Simulation summary

| Compound | Symmetry | Theory | G [GPa] | Modulus of elasticity in tension [GPa] | Poisson's ratio σ | Theoretical density [g/cc] | Bulk modulus (K) [GPa] | Universal anisotropy index A^U |
|---|---|---|---|---|---|---|---|---|
| CuMgScSe3 | Cmcm, no. 63 | r²SCAN | 19.7 | 53.4 | 0.35 | 5.06 | 60.1 | 4.3 |